Simulation summary

Calculations on a neutral Ir vacancy in NaIr2P2 (I4/mmm) (Ir-rich) with r2SCAN meta-GGA yield a defect formation energy of 1.19 eV.